{"compound": "ZnRh4Ca2Ge3", "space_group": "P-4m2, no. 115", "method": "r2SCAN meta-GGA", "atomic volume [Å³ per atom]": 17.7}
{"compound": "Ba2BiInO6", "space_group": "Fm-3m", "method": "r2SCAN meta-GGA", "atomic volume [Å³ per atom]": 15.2}